1. GeSb$_{2}$S$_{4}$ (I-4m2): DFT-LDA volume of the conventional unit cell 305.6 Å³, number of formula units Z 2, volume per atom 21.83 Å³
2. CsGdZnTe3 (Cmcm): revPBE+D3 volume of the conventional unit cell 840.0 Å³, number of formula units Z 4